Crystal  Space group  System  Functional  Highest power factor normalised by the relaxation time at room temperature [×10¹⁰ W/(m K² s)]  Highest power factor normalised by the relaxation time at 600 K [×10¹⁰ W/(m K² s)]  Highest power factor normalised by the relaxation time at 900 K [×10¹⁰ W/(m K² s)]
Bi₃In₅S₁₂  C2/m  n-type carriers  HSE06 + spin-orbit coupling  6.7  12  16